Simulation summary

a model fitted to full electron-phonon transport (PBEsol, on bands fitted to HSE06's, with spin-orbit coupling) gives InAl3Sb4 (P-43m, cubic) a (S²σ)_max for electrons of 18 μW/(cm K²).